CoNi2CuN (space group P4/mmm)
functional: DFT-r2SCAN
Ni quadrupolar coupling constant C_Q (absolute value): 10.8 MHz
Ni NQR frequency ν_NQR (highest line): 6.21 MHz
principal EFG component V_zz at the Cu site: -1.83 ×10²¹ V/m²
Cu-site field-gradient asymmetry parameter: 0.00
Cu quadrupolar coupling constant C_Q (absolute value): 9.73 MHz
Cu NQR frequency ν_NQR (highest line): 4.86 MHz

CoInNbS3 (space group P2_1/m)
functional: DFT-r2SCAN
In quadrupolar coupling constant C_Q (absolute value): 90.0 MHz
In NQR frequency ν_NQR (highest line): 13.9 MHz
principal EFG component V_zz at the Nb site: -5.56 ×10²¹ V/m²
Nb-site field-gradient asymmetry parameter: 0.42
Nb quadrupolar coupling constant C_Q (absolute value): 43.0 MHz
Nb NQR frequency ν_NQR (highest line): 7.07 MHz

As2CaMn (space group P4/nmm)
functional: DFT-r2SCAN
Mn quadrupolar coupling constant C_Q (absolute value): 14.9 MHz
Mn NQR frequency ν_NQR (highest line): 4.46 MHz

pyrite-type GeN2
functional: DFT-r2SCAN
N quadrupolar coupling constant C_Q (absolute value): 4.16 MHz
N NQR frequency ν_NQR (highest line): 3.12 MHz